| Formula | Symmetry | Theory | Remark | Result |
|---|---|---|---|---|
| Fe2Co3Pt3 | P-4m2 | DFT (PBEsol) | another spin order may be lower | magnetic moment per formula unit 12.22 μB |
| Co2Pt2Cu3 | C2/m | HSEsol | another spin order may be lower | total spin moment per formula unit 4.88 μB |
| Ra6IrAg | R3 | DFT (r2SCAN) | - | magnetic moment per formula unit 0.00 μB |
| LiAl2TaN4 | I-4 | DFT (r2SCAN) | - | magnetic moment 0.00 μB per formula unit |
| orthorhombic CaVO3 | - | r²SCAN+U | - | total magnetic moment 0.00 μB per formula unit |
| Hf3Pd4Si4 | Immm | DFT (r2SCAN) | - | total magnetic moment 0.00 μB/formula unit |
| Mg2ScO3 | Immm | DFT (r2SCAN) | - | magnetic moment 0.00 μB per formula unit |
| Nb3Zn3N | Fd-3m | DFT (r2SCAN) | - | magnetic moment per formula unit 0.00 μB |